a dielectric-dependent hybrid with spin–orbit coupling predicts that the interface of β-Al<sub>0.5</sub>In<sub>0.25</sub>Ga<sub>1.25</sub>O<sub>3</sub> with β-Ga<sub>1.75</sub>Al<sub>0.25</sub>O<sub>3</sub> grown on β-Ga<sub>2</sub>O<sub>3</sub>(−201) has an E<sub>c</sub>(second layer) - E<sub>c</sub>(first layer) of -0.096 eV, a computed bandgap of the first layer of 5.183 eV and a computed bandgap of the second layer of 5.247 eV.
a dielectric-dependent hybrid with spin–orbit coupling predicts that the interface of CaHfO<sub>3</sub> with CaSnO<sub>3</sub> grown on KNbO<sub>3</sub>(001) (remark: this method failed a lab check: barrier for electrons) has an E<sub>c</sub>(second layer) - E<sub>c</sub>(first layer) of -2.23 eV.